crystal & space group & theory & energy above hull [meV/atom] & cohesive energy [eV/atom] & states at Fermi level [per eV per atom] & unenhanced Sommerfeld coefficient [mJ/(mol K²)] & density [g/cm³] \\
\hline
PdGe₂ (palladium germanide) & Fm3̄m & DFT (r2SCAN) & 150 & 4.08 & 0.34 & 2.40 & 7.69 \\